Bi2IrO6 (#136); r2SCAN; electron occupation of the 6s subshell per bismuth atom: 1.6; occupied Bi 6s band center relative to the Fermi level: -8.99 eV; electron occupation of the 6p subshell per bismuth atom: 1.2; occupied Bi 6p band center relative to the Fermi level: -4.94 eV; electron occupation of the 5d subshell per iridium atom: 6.3; occupied Ir 5d band center relative to the Fermi level: -4.47 eV
CaMgPd6 (#123); r2SCAN; electron occupation of the 4d subshell per palladium atom: 9.5; occupied Pd 4d band center relative to the Fermi level: -2.40 eV